{"formula": "U2Ir2In", "sg": "P4/mbm", "xc": "r²SCAN", "formation enthalpy [eV per atom]": -0.62}
{"formula": "La2GeSi2", "sg": "Cmcm", "xc": "r²SCAN", "La 5d electron count per atom (filled states)": 2.2, "La 5d-band center vs. EF (occupied states) [eV]": -2.31, "La 4f electron count per atom (filled states)": 0.2, "La 4f-band center vs. EF (occupied states) [eV]": -1.68, "Ge 4s electron count per atom (filled states)": 1.3, "Ge 4s-band center vs. EF (occupied states) [eV]": -8.65}
{"formula": "La0.5Y0.5NbO4", "sg": "C2/c", "case": "random solid solution", "xc": "r²SCAN", "formation enthalpy [eV per atom]": -3.43}
{"formula": "melt-quenched amorphous tellurium-oxygen (33.3 at.% Te and 66.7 at.% O)", "case": "point defect F_O, site-averaged, EF − E_VBM = 0, reservoirs: F2 molecules and O2 molecules", "xc": "r²SCAN", "remark": "the same calculation in HSE06 failed its lab check; a learned potential made the glass", "ΔHf of the defect, charge state +1 [eV]": -2.52, "ΔHf of the defect, charge state 0 [eV]": -0.16, "ΔHf of the defect, charge state -1 [eV]": 1.33}
{"formula": "HoGa3", "sg": "P6_3/mmc", "xc": "r²SCAN", "reflectance at 450 nm [%]": 70, "reflectance at 550 nm [%]": 69, "reflectance at 633 nm [%]": 70, "reflectance at 650 nm [%]": 70}
{"formula": "ordered Cd0.2Mg0.8S0.2Se0.8", "sg": "I-4m2", "xc": "r²SCAN", "frequency of the lowest Γ-point optical mode (negative values denote imaginary frequencies) [1/cm]": 43.70}
{"formula": "Zn2(O2)F4", "sg": "C2/m", "xc": "r2SCAN+rVV10 shifted to the HSE06 gap", "photon energy hν at the 1 per micron onset of direct absorption [eV]": 4.77, "calculated absorption onset relative to the band gap [eV]": 0.21, "photon energy hν at the 10 per micron onset of direct absorption [eV]": 5.13, "optical absorption coefficient for vertical transitions at a wavelength of 589 nm [per μm]": 0.00, "ideal solar cell efficiency η (thickness L = 0.5 μm, direct absorption) [%]": 0.0}
{"formula": "C4H7I2NS2", "sg": "Cc", "case": "+2.4% uniaxial strain parallel to [010]", "xc": "r²SCAN", "frequency of the lowest Γ-point optical mode (negative values denote imaginary frequencies) [1/cm]": 24.03, "relative permittivity εr (electronic contribution, averaged over directions)": 3.567, "directionally averaged long-wavelength refractive index": 1.889}
{"formula": "Ti2TaCu6", "sg": "P6/mmm", "xc": "r²SCAN", "ab-plane electron-phonon resistivity at room temperature [μΩ-cm]": 26.05, "c-axis ρe-ph at room temperature [μΩ-cm]": 12.34, "λe-ph": 0.345, "mean free path of electrons at room temperature [nm]": 6.915}
{"formula": "alpha-cristobalite GeO2", "sg": "P41212", "case": "O vacancy, in the growth that favours it most", "xc": "r2SCAN with HSE06 band edges", "formation energy with the Fermi level at midgap [eV]": 0.66}
{"formula": "La2WO6", "sg": "P2_12_12_1", "xc": "r²SCAN", "elastic modulus c11 [GPa]": 191, "elastic modulus c12 [GPa]": 86.6, "elastic modulus c13 [GPa]": 98.1, "elastic modulus c22 [GPa]": 175, "elastic modulus c23 [GPa]": 81.0, "elastic modulus c33 [GPa]": 176}
{"formula": "LaY2ScTe4", "sg": "P2/m", "xc": "r2SCAN+rVV10", "reflectance dip wavelength [nm]": 490, "reflectance at the dip [%]": 10}
{"formula": "CaAlNbO5", "sg": "C2/c", "xc": "r²SCAN", "distance to the convex hull [meV/atom]": 23, "cohesive energy [eV per atom]": 6.50, "crystal density [g/cm^3]": 3.96}
{"formula": "CaMgRh", "sg": "P-62m", "xc": "r²SCAN", "ε2 at 3 eV excluding the intraband (Drude) term": 9.2, "ε2 at 5 eV excluding the intraband (Drude) term": 3.2}
{"formula": "BaMnAsF", "sg": "P4/nmm", "xc": "r²SCAN", "r.m.s. amplitude of thermal vibration of Ba along the c-axis at T = 298 K [Å]": 0.096, "Ba RMS displacement ⊥ c at 298 K [Å]": 0.093, "r.m.s. amplitude of thermal vibration of Mn along the c-axis at T = 298 K [Å]": 0.100, "Mn RMS displacement ⊥ c at 298 K [Å]": 0.090, "r.m.s. amplitude of thermal vibration of As along the c-axis at T = 298 K [Å]": 0.094, "As RMS displacement ⊥ c at 298 K [Å]": 0.089}
{"formula": "GdYZr2Sb2", "sg": "I4mm", "case": "121Sb Mössbauer spectrum", "xc": "r2SCAN+rVV10", "mean IS (vs. InSb) [mm/s]": 2.10}
{"formula": "TaSi4GeC4", "sg": "Cm", "xc": "GGA-PBEsol", "remark": "without LO-TO splitting", "highest Γ-point phonon frequency [1/cm]": 811}
{"formula": "Mg5PtAu4", "sg": "P4/mmm", "xc": "r²SCAN", "density of states at the Fermi level [per eV per atom]": 0.27}
{"formula": "TaCoSi", "sg": "F-43m", "xc": "DD-r2SCANH with spin-orbit coupling", "excess of the smallest direct bandgap over the fundamental bandgap at the DD-r2SCANH level [eV]": 0.43}
{"formula": "K2AgCu2SeS2", "sg": "Cmcm", "xc": "r2SCAN+rVV10", "volume per atom [Å³ per atom]": 25.3}
{"formula": "dolomite-type MgSn(BO3)2", "case": "(10-14) surface, outermost layer 2 O, subsurface MgSnB2O2", "xc": "r²SCAN", "filled surface-state position with respect to the VB maximum [eV]": 1.06, "offset of the empty surface band minimum below the bulk CBM [eV]": 0.51, "azimuthally averaged tensile surface stress [N/m]": 1.7}
{"formula": "ScFe2SnO6", "sg": "R3", "case": "neutral Sc interstitial, 40-atom cell", "xc": "r²SCAN", "remark": "doubtful", "density of states within about 0.4 eV of the Fermi energy [states/eV per atom]": 0.222, "total spin moment ms of the cell [Bohr magnetons]": 0.582}
{"formula": "ScAl3", "sg": "R-3m", "xc": "r²SCAN", "absorption cross section per unit volume of a small sphere in water from 400 to 700 nm [μm²/μm³]": 11, "absorption cross section per unit volume of a small sphere in water from 700 to 1350 nm [μm²/μm³]": 4.0}
{"formula": "Ca3Al2Si2", "sg": "Immm", "case": "(010) surface, 8.9 Å thick layer", "xc": "DFT-LDA", "work function Φ [eV]": 3.17}
{"formula": "NaRhF4", "sg": "P2_1/c", "xc": "r²SCAN", "distance to the convex hull [meV/atom]": 0.0, "cohesive energy [eV per atom]": 3.91, "crystal density [g/cm^3]": 4.36}
{"formula": "HfZrO4", "sg": "Pc", "case": "Ta on Hf's site next to a vacancy of Hf, an ordered alloy", "xc": "HSE", "remark": "the host may rearrange around Ta_Hf–v_Hf(+1); v_Hf(0) can rearrange into a lower defect; the host may rearrange around v_Hf(0); v_Hf can rearrange into a lower defect", "E_bind for Fermi level at the host's own trapped hole's level (positive means attraction) [eV]": 0.33}
{"formula": "Zn7S3Te4", "sg": "Imm2", "case": "+4.5% shear strain between [001] and [100]", "xc": "Stillinger-Weber (force field)", "frequency of the lowest Γ-point optical mode (negative values denote imaginary frequencies) [1/cm]": 43.97}
{"formula": "K3MnCrO8", "sg": "R3m", "case": "point defect Cr_i", "xc": "r2SCAN with HSE06 band edges", "remark": "further charges may be stable", "number of singly occupied orbitals in the +1 charge state": 5}
{"formula": "Ba4Mn3TiO12", "sg": "R-3m", "xc": "r²SCAN", "formation enthalpy [eV per atom]": -2.83}
{"formula": "ZrAgNi4", "sg": "F-43m", "xc": "vdW-DF3-opt2", "volume per atom [Å³ per atom]": 13.0}
{"formula": "Sc6PdCu5", "sg": "Cmmm", "xc": "r²SCAN", "ε2 at 0.5 eV excluding the intraband (Drude) term": 80, "ε2 at 0.75 eV excluding the intraband (Drude) term": 28, "ε2 at 1 eV excluding the intraband (Drude) term": 13, "ε2 at 1.25 eV excluding the intraband (Drude) term": 7.1, "ε2 at 1.5 eV excluding the intraband (Drude) term": 6.1, "ε2 at 2 eV excluding the intraband (Drude) term": 6.3}
{"formula": "KLiSnF4", "sg": "P21/m", "xc": "r²SCAN", "electron band mass [m_e]": 1.10}